| formula | symmetry | case | method | result |
|---|---|---|---|---|
| NbRuRhAl | - | (110) surface slab, ≈8 Å thick, Al → Ga substitution at the outermost Al sites | r²SCAN | workfunction 4.38 eV |
| Ba2SrO3 | Immm | uniaxial [010] strain of -1.5% | GGA-PBEsol | elastic strain energy 1.715 meV atom⁻¹; applied uniaxial stress (σ > 0 for tension) -1.938 GPa |
| Gd2PuO6 | Immm | - | r2SCAN shifted to the HSE06 gap | calculated excess of the optical onset over the energy gap 0.20 eV; lowest photon energy with direct absorption coefficient α_dir ≥ 10 μm⁻¹ 2.22 eV; absorption coefficient at 589 nm from direct transitions 3.0 per μm; ideal solar conversion efficiency of a 0.5 micron thick PV cell without phonon-assisted absorption 25.4 % |
| Ca3SeO6 | P2_1/c | - | r²SCAN | stiffness coefficient c44 76.5 GPa; stiffness coefficient c55 64.8 GPa; stiffness coefficient c66 83.5 GPa; stiffness coefficient c15 -0.6 GPa; stiffness coefficient c25 -20.2 GPa; stiffness coefficient c35 24.7 GPa |